When trirutile LiV2F6 is calculated with DFT (r2SCAN), the mean V spin magnetic moment including the spin polarization it induces is 2.5 μB.

When monoclinic Sr2MnTaO6 in P21/c, no. 14 is calculated with r2SCAN+U, the mean Mn spin magnetic moment including the spin polarization it induces is 4 μB.

We ran DFT (r2SCAN) on tetragonal MoPt12Ga3 in P4/mmm, no. 123 and found that its mean Mo spin magnetic moment including the spin polarization it induces is 0.64 μB.

When trigonal BaMgVF6 in P-31c, no. 163 is calculated with r2SCAN+U, the mean V spin magnetic moment including the spin polarization it induces is 3 μB.